Calculated properties

formula  space group  method  result
CsK3I4  P2/c, monoclinic  r²SCAN+rVV10  conventional cell volume (16 atoms) 742.9 Å³; volume per atom 46.43 Å³
Li2PoCl6  P-31m, trigonal  DFT-r2SCAN  cell volume 208.6 Å³; number of atoms in the cell 9; volume per atom 23.18 Å³